DFT results

compound  space group  system  theory  remark  result  experiment
Ra2SbTe2F3  Aem2  -  r2SCAN+rVV10  -  volumetric mass density 6.48 g/cc; decomposition energy ΔE_d (compound minus competing phases) 26 meV/atom; cohesive energy 4.28 eV atom⁻¹  -
Mo3Ti  Pm-3n  -  r2SCAN  -  lowest ω_opt(Γ) (< 0 if imaginary) 124.1 cm⁻¹  -
rhombohedral Ta4Pb5O15  R-3m  -  HSE06  -  calculated bandgap energy 3.38 eV  -
hexagonal RuCrBa2O6  P63mc  transition: Curie  r2SCAN fit to orders, mean field  -  mean-field estimate of the Curie point from J_ij fitted to spin-configuration energies 1165 K  -
monoclinic Ti2HoNaO6  Pm  -  HSE06  4f levels left out  calculated bandgap energy 4.06 eV  -
cubic PdGeS  P213  -  r2SCAN  -  static dielectric constant ε_0 34.2  -
TlVTeO5  Cc  -  DD-r2SCANH with spin-orbit coupling  -  calculated bandgap energy 3.94 eV  -
rhombohedral LISe (LiInSe2)  R-3m  -  HSE06  -  calculated bandgap energy 1.61 eV  LiInSe2 (Pna21): band gap 2.86 eV